Calculated properties

1. YGa2Bi (P4/mmm): r²SCAN real part of the relative permittivity at 633 nm -19, absorptive part ε2 of the complex permittivity for 633 nm light 28
2. B2 cobalt aluminide (Pm-3m, cubic): r²SCAN absorptive part ε2 of the complex permittivity for 633 nm light 19
3. YScAs (I4/mmm, tetragonal): r²SCAN real part of the relative permittivity at 633 nm 2.7, absorptive part ε2 of the complex permittivity for 633 nm light 10
4. La2AgAu (Pmc2_1, orthorhombic): r²SCAN real part of the relative permittivity at 633 nm -8.1, absorptive part ε2 of the complex permittivity for 633 nm light 13
5. Ca2MgRu2 (Immm): r²SCAN real part of the relative permittivity at 633 nm 6.4, absorptive part ε2 of the complex permittivity for 633 nm light 24
6. Sr2CoAsN (P4/mmm): r²SCAN real part of the relative permittivity at 633 nm 6.3, absorptive part ε2 of the complex permittivity for 633 nm light 7.1
7. Pt3ZnAl2 (P4/mmm): r²SCAN real part of the relative permittivity at 633 nm -2.5, absorptive part ε2 of the complex permittivity for 633 nm light 8.7
8. B82-Zr2Al (P63/mmc): r²SCAN real part of the relative permittivity at 633 nm 7.4, absorptive part ε2 of the complex permittivity for 633 nm light 22
9. Hf5PtZn4 (P4/mmm, tetragonal): r²SCAN real part of the relative permittivity at 633 nm 1.1, absorptive part ε2 of the complex permittivity for 633 nm light 25
10. Y2Ni4Ge3Sb (P-4m2): r²SCAN real part of the relative permittivity at 633 nm -0.01, absorptive part ε2 of the complex permittivity for 633 nm light 12
11. Y2Mg2Cu3 (C2/m, monoclinic): r²SCAN real part of the relative permittivity at 633 nm -6.7, absorptive part ε2 of the complex permittivity for 633 nm light 14
12. Ca2PdAu3 (Pmm2, orthorhombic): r²SCAN real part of the relative permittivity at 633 nm 0.20, absorptive part ε2 of the complex permittivity for 633 nm light 7.0
13. MnP-type platinum silicide: r²SCAN real part of the relative permittivity at 633 nm 8.8, absorptive part ε2 of the complex permittivity for 633 nm light 12
14. BaCa2Al (P4/mmm, tetragonal): r²SCAN real part of the relative permittivity at 633 nm -5.0, absorptive part ε2 of the complex permittivity for 633 nm light 10
15. Ba3Mg3Zn8 (Immm, orthorhombic): r²SCAN real part of the relative permittivity at 633 nm -14, absorptive part ε2 of the complex permittivity for 633 nm light 18
16. Ba2RhIrZn6 (R-3m, rhombohedral): r²SCAN real part of the relative permittivity at 633 nm 4.7, absorptive part ε2 of the complex permittivity for 633 nm light 9.1
17. Ti8C3P2N3 (P-3m1, trigonal): r²SCAN real part of the relative permittivity at 633 nm -5.9, absorptive part ε2 of the complex permittivity for 633 nm light 15
18. MgIr2Si2 (I4/mmm, tetragonal): r²SCAN real part of the relative permittivity at 633 nm 7.8, absorptive part ε2 of the complex permittivity for 633 nm light 14
19. CrMnAs2 (P-3m1): r²SCAN real part of the relative permittivity at 633 nm 2.4, absorptive part ε2 of the complex permittivity for 633 nm light 15
20. SrAu3Ga4 (P4/mmm, tetragonal): r²SCAN real part of the relative permittivity at 633 nm -15, absorptive part ε2 of the complex permittivity for 633 nm light 23
21. Ni2Pt (Cmcm): r²SCAN real part of the relative permittivity at 633 nm -16, absorptive part ε2 of the complex permittivity for 633 nm light 24
22. RhIrP (F-43m): r²SCAN real part of the relative permittivity at 633 nm 1.9, absorptive part ε2 of the complex permittivity for 633 nm light 14
23. YPdCu4 (F-43m, cubic): r²SCAN real part of the relative permittivity at 633 nm -1.1, absorptive part ε2 of the complex permittivity for 633 nm light 15
24. AgSn2Sb2 (C2/m, monoclinic): r2SCAN+rVV10 real part of the relative permittivity at 633 nm 5.3, absorptive part ε2 of the complex permittivity for 633 nm light 44